HSE06+BSE gives I1 La1 Na2 O6 in R-3, rhombohedral (+2% biaxial strain in the (11-20) plane, other dimensions held) (remark: doubtful) a binding energy of the lowest zero-momentum exciton of 1.583 eV and a refractive index n at 589 nm with electron-hole interaction of 1.917. HSE12 predicts that Mg1 Mn2 Nb1 O6 in P1, triclinic has a calculated VBM–CBM gap of 3.5 eV. DFT (r2SCAN) predicts that Sc2 Se1 in P6_3/mmc, hexagonal has a minimum scandium–selenium bond distance d_min of 2.74 Å. r²SCAN+rVV10 gives amorphous Si50Na35Li15 oxide (remark: a learned potential made the glass; this method failed its lab check; its conductivities tend to be low) a diffuson thermal conductivity (Allen-Feldman) at 300 K of 0.773 W m⁻¹ K⁻¹ and a Dth at 300 K of 0.377 mm²/s. DFT (r2SCAN) gives Hf1 Ni1 Rh1 Ti1 in F-43m, cubic an unscreened Drude plasma frequency ħω_p of 5.37 eV, a lowest plasmon energy ħω_pl of 13.98 eV, a LSPR quality factor −ε′/ε″ (λ = 633 nm) of 0.07, an absorptance averaged over the solar spectrum in the opaque limit of 40 %, a visible light transmittance of a 10 nm film of 44 % and an average interband ε₂ between 800 and 2500 nm of 30. r²SCAN + spin-orbit coupling gives free carriers (electrons) in ordered BaSe0.5S0.5 in R-3m, rhombohedral a S (900 K, doping 1e+18 cm⁻³) of -644 μV K⁻¹, a S (900 K, doping 1e+19 cm⁻³) of -446 μV K⁻¹, a S (900 K, doping 1e+20 cm⁻³) of -253 μV K⁻¹ and a S (900 K, doping 1e+21 cm⁻³) of -94 μV K⁻¹. DFT (r2SCAN) gives Sr3 Tl5 in Cmcm, orthorhombic an atomic volume of 32 Å³ per atom. DFT (r2SCAN) predicts that niobium(IV) pyrophosphate in Pca2_1, orthorhombic has a net spin moment of 0.1 Bohr magnetons per atom. DFT (PBEsol) predicts that Cd2 Cu1 Ti6 in Fmmm, orthorhombic (+0.75% uniaxial strain along [010]) (remark: without LO-TO splitting) has a highest-frequency Γ mode without LO–TO splitting of 280 cm-1. DFT (r2SCAN) predicts that In1 Ir1 O6 Pd1 in P-31c, trigonal has a minimum iridium–oxygen bond distance d_min of 1.95 Å, a minimum palladium–oxygen bond distance d_min of 2.00 Å and a minimum indium–oxygen bond distance d_min of 2.19 Å. DFT (r2SCAN) predicts that Mg2Co in Fddd has a principal component of the electric field gradient at the cobalt site of 3.01 ×10²¹ V/m², a Co-site field-gradient asymmetry parameter of 0.17, an absolute value of the nuclear quadrupole coupling constant of cobalt of 30.5 MHz and a frequency of the uppermost Co NQR line of 6.52 MHz. DFT (r2SCAN) predicts that La4RuPd in C2/c has a number of electrons in occupied 5d states per La atom of 2.1, a lanthanum 5d band centre (filled states only, Fermi level at zero) of -1.68 eV, a number of electrons in occupied 4f states per La atom of 0.2, a lanthanum 4f band centre (filled states only, Fermi level at zero) of -1.95 eV, a number of electrons in occupied 4d states per Ru atom of 7.4 and a ruthenium 4d band centre (filled states only, Fermi level at zero) of -2.40 eV. r²SCAN+rVV10 gives La4Mn3Sb8 in I-42m an elastic stiffness C11 of 120 GPa, an elastic stiffness C12 of 27.1 GPa, an elastic stiffness C13 of 41.7 GPa, an elastic stiffness C33 of 73.8 GPa, an elastic stiffness C44 of 41.6 GPa and an elastic stiffness C66 of 33.1 GPa. r²SCAN+U predicts that Mn1 O6 Pd1 Y2 in P2_1/c, monoclinic has an energy above the convex hull of 80 meV per atom and a density ρ of 6.26 g/cm3. r²SCAN+rVV10 predicts that C6H10GdN3O11P2 in C2/c, monoclinic has a conduction-band density-of-states effective mass of 6.8 m_0, a CB effective density of states at 300 K of 4.5e+20 cm⁻³, a ΔE to next CB (same spin) of 0.00 eV, an energy offset to the CBM of the other spin channel of 0.01 eV, a hole effective mass mh* of 13 m_0 and a DOS effective mass m*_DOS (holes) of 9.6 m_0. hybrid DFT (HSE06) predicts that Si on Ga's site next to Zn on Ga's site in zinc-blende GaP in F-43m has a total magnetization for charge state q = 0 of 0 μB.